Calculated properties

r2SCAN+rVV10 run on MnAl₂Te₄ (space group #121), temperature: 300 K finished: upper cut-off frequency enclosing 50% of the integrated spectral thermal conductivity κ(ω) = 38 cm⁻¹, upper cut-off frequency enclosing 90% of the integrated spectral thermal conductivity κ(ω) = 80 cm⁻¹